r²SCAN gives the calcium gold silicide Ca3Au7Si2 (space group P2/m) a real dielectric function ε1(633 nm) of -4.9 and an Im(ε) at 633 nm of 18.
r²SCAN predicts that the Rh-Pt-Zn compound RhPt2Zn6 (space group C2/m) has a real dielectric function ε1(633 nm) of -7.7 and an Im(ε) at 633 nm of 17.
r2SCAN+rVV10 gives Sc2BiSb (space group P63/mmc) a real dielectric function ε1(633 nm) of 12 and an Im(ε) at 633 nm of 16.
r²SCAN predicts that the Hf-Zr-Pd-Zn compound HfZrPd4Zn2 (space group P4/mmm) has a real dielectric function ε1(633 nm) of -0.32 and an Im(ε) at 633 nm of 6.5.
r²SCAN predicts that Sc8Ag2Zn (space group C2/m) has a real dielectric function ε1(633 nm) of -1.9 and an Im(ε) at 633 nm of 15.
r²SCAN predicts that MgPdCuGe (space group F-43m) has a real dielectric function ε1(633 nm) of 6.2 and an Im(ε) at 633 nm of 12.
r²SCAN gives La2PtAu (space group Pmc21) a real dielectric function ε1(633 nm) of -3.0 and an Im(ε) at 633 nm of 11.
r²SCAN predicts that SrNiIn2 (space group Cmcm) has a real dielectric function ε1(633 nm) of -8.9 and an Im(ε) at 633 nm of 14.
r²SCAN gives PrAuSn (space group P63/mmc) a real dielectric function ε1(633 nm) of -2.5 and an Im(ε) at 633 nm of 15.
r²SCAN predicts that the Sr-Mg-Zn compound Sr2Mg2Zn15 (space group R-3m) has a real dielectric function ε1(633 nm) of -19 and an Im(ε) at 633 nm of 30.
r²SCAN gives the Mg-Ir-Al compound MgIr2Al2 (space group P4/mbm) a real dielectric function ε1(633 nm) of -8.5 and an Im(ε) at 633 nm of 15.
r²SCAN predicts that the Ba-Zn-Sn compound BaZn4Sn3 (space group P4/mmm) has a real dielectric function ε1(633 nm) of -0.27 and an Im(ε) at 633 nm of 20.
r²SCAN predicts that the cobalt iridium selenide CoIrSe6 (space group P-1) has a real dielectric function ε1(633 nm) of 12 and an Im(ε) at 633 nm of 17.
r²SCAN predicts that Ba2Pd6InB (space group R-3m) has a real dielectric function ε1(633 nm) of 2.2 and an Im(ε) at 633 nm of 21.
r2SCAN+rVV10 predicts that TlAgSbBr6 (space group P-31c) has a real dielectric function ε1(633 nm) of 5.0 and an Im(ε) at 633 nm of 0.84.
r2SCAN+rVV10 gives the barium lanthanum copper sulfide BaLa2CuS4 (space group Cmcm) a real dielectric function ε1(633 nm) of 5.2 and an Im(ε) at 633 nm of 1.1.
r²SCAN gives Sc2Mg2PtAuZn2 (space group P-4m2) a real dielectric function ε1(633 nm) of -5.7 and an Im(ε) at 633 nm of 7.0.
r²SCAN gives the Mg-Ni-Ag compound Mg6NiAg2 (space group P-62m) a real dielectric function ε1(633 nm) of -16 and an Im(ε) at 633 nm of 19.
r²SCAN predicts that the Ba-Ag-Zn compound Ba2Ag5Zn4 (space group C2/m) has a real dielectric function ε1(633 nm) of -10 and an Im(ε) at 633 nm of 14.
r²SCAN gives Nb2Pd8Ge (space group Immm) a real dielectric function ε1(633 nm) of 11 and an Im(ε) at 633 nm of 34.
r²SCAN gives the Ca-Pd-Cu compound CaPd6Cu6 (space group Immm) a real dielectric function ε1(633 nm) of -5.5 and an Im(ε) at 633 nm of 18.
r²SCAN gives the Cr-Ni-Ru compound Cr2NiRu (space group P4/mmm) a real dielectric function ε1(633 nm) of 3.9 and an Im(ε) at 633 nm of 35.
r²SCAN gives FePdAu (space group Cmcm) a real dielectric function ε1(633 nm) of -4.4 and an Im(ε) at 633 nm of 18.
r²SCAN predicts that the Y-Nb-Ru compound YNbRu2 (space group P4/mmm) has a real dielectric function ε1(633 nm) of 12 and an Im(ε) at 633 nm of 28.
r²SCAN predicts that the Ag-Au-Zn compound Ag7Au3Zn (space group P3m1) has a real dielectric function ε1(633 nm) of -18 and an Im(ε) at 633 nm of 5.8.
r²SCAN gives the Zr-Hg-In compound ZrHg2In (space group P4/mmm) a real dielectric function ε1(633 nm) of 2.8 and an Im(ε) at 633 nm of 39.
r²SCAN gives the Cu-Au-Al compound Cu2Au8Al (space group C2/m) a real dielectric function ε1(633 nm) of -12 and an Im(ε) at 633 nm of 6.7.
r²SCAN gives the Pd-Pt-Zn compound Pd2Pt2Zn (space group Immm) a real dielectric function ε1(633 nm) of -15 and an Im(ε) at 633 nm of 25.
r2SCAN+rVV10 predicts that the yttrium selenide Y3Se4 (space group C2/m) has a real dielectric function ε1(633 nm) of 3.6 and an Im(ε) at 633 nm of 1.2.
r²SCAN predicts that the Ca-Au-In compound CaAuIn (space group P-6m2) has a real dielectric function ε1(633 nm) of -15 and an Im(ε) at 633 nm of 13.
r²SCAN gives the Ba-Mg-Al compound BaMg2Al2 (space group I4/mmm) a real dielectric function ε1(633 nm) of -5.3 and an Im(ε) at 633 nm of 18.
r²SCAN predicts that the Sc-Ni-Rh compound Sc6Ni2Rh (space group Immm) has a real dielectric function ε1(633 nm) of -0.01 and an Im(ε) at 633 nm of 24.